hexagonal FeZn2Al6 (#189), neutral vacancy on the zinc sublattice, 27-atom host supercell; LAK; electronic density of states near the Fermi level (within about 0.4 eV): 0.437 states/eV per atom